First-principles data

* Sn3SiS8 (P-4): PET-OMAD-S (machine-learned potential) κl,avg (300 K) 1.532 W m⁻¹ K⁻¹, κph(300 K) perpendicular to the c axis 1.442 W m⁻¹ K⁻¹, lattice thermal conductivity in the c direction at 300 K 1.710 W m⁻¹ K⁻¹, isotopically pure lattice thermal conductivity κ_pure at 300 K, averaged over x, y and z 1.543 W m⁻¹ K⁻¹
* InY₆P₂Se₃ (C2/m, monoclinic): r2SCAN ratio of absorption cross-section to particle volume for a small sphere suspended in water at wavelengths of 400 to 700 nm 18 μm²/μm³, ratio of absorption cross-section to particle volume for a small sphere suspended in water at wavelengths of 700 to 1350 nm 11 μm²/μm³
* Rh₆Mg₅Y (Cmmm, orthorhombic): r2SCAN partial DOS of Y 4d states at EF per eV and Y atom 0.24, partial DOS of Rh 4d states at EF per eV and Rh atom 0.55
* In₂Au₂Ag₇ (C2/m, monoclinic): r2SCAN real part ε1 of the complex permittivity for 633 nm light -20, ε″(633 nm) 8.5
* MgZn2SeO6 (C2/c): r2SCAN avg. Bader vol. (Mg) 4.6 Å^3, avg. Bader vol. (Zn) 10.2 Å^3, avg. Bader vol. (Se) 6.3 Å^3, avg. Bader vol. (O) 12.4 Å^3
* Sc4Si5Ge3 (Cm): r2SCAN enthalpy of formation -0.53 eV/atom
* WCoPb₂O₆ (C2/m, monoclinic): r2SCAN+U Néel transition temperature 20 K, magnetic transition temperature (MFA) 27 K, Weiss constant θ -28 K, energy span of the magnon dispersion 4.7 meV, max. magnon speed 3.3 km/s; vs expt.: WCoPb2O6 (phase not stated): Néel temperature = 9 K (approximate)
* Ga₂AlPSb₂ (I4̄m2, tetragonal), using the AlGa₂PAs₂ cell parameters: HSE06 calculated Eg 1.04 eV
* Al₂Cu₂Ni(0 1 0) slab (Cm, monoclinic), thickness t = 5.3 Å: vdW-DF3-opt2 (remark: doubtful) DOS within ~0.2 eV of EF 0.384 states/eV per atom
* glassy Si₀.₃₅Hf₀.₃₄La₀.₃₁O₁.₁₄₄N₀.₄₆₇: r2SCAN+rVV10 (remark: a learned potential made the glass) constant-volume specific heat (harmonic approximation, 100 K) 0.146 J/g·K, constant-volume specific heat (harmonic approximation, 150 K) 0.212 J/g·K, constant-volume specific heat (harmonic approximation, 200 K) 0.264 J/g·K, constant-volume specific heat (harmonic approximation, 250 K) 0.304 J/g·K, constant-volume specific heat (harmonic approximation, 300 K) 0.336 J/g·K, constant-volume specific heat (harmonic approximation, 400 K) 0.379 J/g·K
* CuGaSeS (I212121): r2SCAN electron effective mass 0.14 m_0
* GaAuCu₂Se₄ (I4̄2m, tetragonal): r2SCAN size of the Ga NMR quadrupolar coupling CQ 5.69 MHz, highest NQR transition frequency for Ga 2.85 MHz, principal EFG component Vzz at the Se site -10.9 ×10²¹ V/m², η of the EFG at Se 0.79